Simulation summary

We ran r2SCAN meta-GGA on La2ZnPdO6 (R-3) and found that its distance to the next valence band is 0.19 eV.

We ran r²SCAN+DMFT at 600 K with a fixed double counting, paramagnetic on intermetallic Mn₃Fe₃Ga₂ (P4̄m2, no. 115) (double counting: fixed, bands: r2scan, kelvin: 600) and found that its paramagnet's gap by DMFT is 0.0 eV, its paramagnet's largest lasting local moment along one axis by DMFT is 2.70 μB and its largest instantaneous local moment along one axis by DMFT is 3.11 μB.

We ran r2SCAN meta-GGA on intermetallic Ti₄NbRh₅ (P4/mmm, no. 123) and found that its states at the Fermi level per eV per atom of its element (Ti 3d) is 0.89, its states at the Fermi level per eV per atom of its element (Nb 4d) is 0.68 and its states at the Fermi level per eV per atom of its element (Rh 4d) is 0.33.

When intermetallic Ca₂RuZn₆ (P3̄m1, no. 164) is calculated with r2SCAN meta-GGA, the volume is 17.9 Å³/atom.

We ran rev-vdW-DF2 on In2Ga3N3As2 (R3m) and found that its volume is 18.0 Å³/atom.

We ran r2SCAN meta-GGA on intermetallic BaPtAl₂ (R3̄m, no. 166) and found that its unscreened plasma energy of free electrons is 4.54 eV, its least unscreened plasma energy over polarisations is 2.42 eV, its lowest plasmon is 11.51 eV, its plasmonic quality −ε1/ε2 at 633 nm is 0.48 and its sunlight absorbed by an opaque piece is 47 %.

When the Al_Hf–Sr_Hf pair in monoclinic hafnium(IV) oxide is calculated with PBE0 (remark: the host may rearrange around Al_Hf–Sr_Hf(0); the host may rearrange around Sr_Hf(0)), the binding energy (positive if they attract) (Al_Hf(0) + Sr_Hf(0) → Al_Hf–Sr_Hf(0)) is 1.59 eV.

When yttrium scandium iron boride (YScFe₄B₄) (P4/mmm, no. 123) is calculated with r2SCAN meta-GGA, the electrons per atom (filled shells, Y 4d) is 2.1, the band centre from the Fermi level (filled shells, Y 4d) is -3.26 eV, the electrons per atom (filled shells, Sc 3d) is 1.8, the band centre from the Fermi level (filled shells, Sc 3d) is -2.85 eV, the electrons per atom (filled shells, Fe 3d) is 6.7 and the band centre from the Fermi level (filled shells, Fe 3d) is -2.73 eV.

When electrons as charge carriers in lanthanum bismuth oxide (La₂BiO₅) (P2₁/c, no. 14) is calculated with HSE06 + spin-orbit coupling, the Seebeck coefficient at 300 K (doping 1e+18 per cm³) is -37 μV/K, the Seebeck coefficient at 300 K (doping 1e+19 per cm³) is -204 μV/K, the Seebeck coefficient at 300 K (doping 1e+20 per cm³) is -165 μV/K and the Seebeck coefficient at 300 K (doping 1e+21 per cm³) is -32 μV/K.

When a Cu(111) (Fm3̄m)/Hf₅Si₃(0001) (P6₃/mcm) stack is calculated with r²SCAN+rVV10, the work of separation is 3.52 J/m², the shortest distance across is 2.29 Å and the contact potential is 1.62 eV.

We ran r²SCAN+rVV10 with HSE06 band edges on the monolayer PbI₂/NiSi₂(111) interface (remark: this method failed a lab check: a barrier's change between two contacts, against spectra) and found that its hole barrier is 2.361 eV.

When AuPS₂ (Pm, no. 6) is calculated with r²SCAN+D3(BJ) (remark: doubtful), the hole mass (harmonic mean over directions) is 0.818 m_e.

When V3Co (Pm-3n) (-3% uniaxial strain along [001]) is calculated with optB88-vdW, the density of states within about 0.2 eV of the Fermi level is 0.842 states/eV per atom.

We ran r2SCAN meta-GGA on intermetallic Ag₂Al (Cm, no. 8) and found that its unscreened plasma energy of free electrons is 6.98 eV, its least unscreened plasma energy over polarisations is 6.63 eV, its lowest plasmon is 10.24 eV, its plasmonic quality −ε1/ε2 at 633 nm is 0.56, its sunlight absorbed by an opaque piece is 26 % and its daylight through a 10 nm film is 22 %.

We ran r2SCAN meta-GGA on intermetallic FePd₈In₂ (Immm, no. 71) and found that its plasma frequency is 3.75 eV, its rms Fermi velocity is 3.92 ×10⁵ m/s, its resistivity times mean free path is 15.6 ×10⁻¹⁶ Ω m², its lowest plasma frequency is 3.24 eV, its highest plasma frequency is 4.09 eV and its resistivity times mean free path along best axis is 14.2 ×10⁻¹⁶ Ω m².

We ran r²SCAN with HSE06 band edges on the point defect Vac_Li in lithium tantalum niobium oxide (Li₄Ta₃NbO₁₂) (R3, no. 146) (site 3a at 0 0 0.5, in the growth that favours it most) and found that its formation energy with Fermi level at valence band top (charge 0) is 2.20 eV and its formation energy with Fermi level at valence band top (charge -1) is 3.15 eV.

When a Be(0001) (P6₃/mmc)/CuGaS₂(101) (I4̄2d) stack is calculated with r²SCAN+rVV10 (remark: this method failed a lab check: work of separation), the work of separation is 1.25 J/m².

We ran r2SCAN meta-GGA on intermetallic ScZr₃Co₄ (Pmmm, no. 47) and found that its elastic constant (C44) is 76.6 GPa, its elastic constant (C55) is 67.8 GPa and its elastic constant (C66) is 67.5 GPa.

We ran HSE06 + spin-orbit coupling on p-type carriers in silver vanadium oxide (AgV₃O₈) (P2₁/m, no. 11) (remark: The holes are so heavy that they may hop rather than move in bands, which the calculation assumes) and found that its highest power factor over relaxation time (300 K) is 10 ×10¹⁰ W/(m K² s), its highest power factor over relaxation time (600 K) is 10 ×10¹⁰ W/(m K² s) and its highest power factor over relaxation time (900 K) is 9.0 ×10¹⁰ W/(m K² s).

We ran DD-RSH-CAM on the point defect N_Se in wurtzite-stannite Cu₂CdSiSe₄ (site 2a at 0 0.29 0.16) (remark: further charges may be stable) and found that its transition level above valence band (0/-1) is 1.01 eV and its transition level below conduction band (0/-1) is 1.12 eV.

When HfMn2Zn3 (P4/mmm) is calculated with HSE06 hybrid DFT, the net moment is 0.00 μB/atom.

When Pb₆SSe₅ (C2/m, no. 12) is calculated with GFN1-xTB (tight binding), the shear modulus (Hill average) is 48.86 GPa, the Young's modulus (Hill average) is 126.1 GPa, the Poisson's ratio (Hill average) is 0.290, the longitudinal speed of sound in a polycrystal is 4.267 km/s, the transverse speed of sound in a polycrystal is 2.321 km/s and the elastic Debye temperature is 261.9 K.

When intermetallic Ni₂Ag₃ (I4/mmm, no. 139) is calculated with r2SCAN meta-GGA, the net moment is 0.24 μB/atom.

When Pd₄Bi₄Te₃Se (R3, no. 146) is calculated with SCAN (remark: doubtful: it includes the strain energy of another functional's geometry), the energy of formation is -0.35 eV/atom.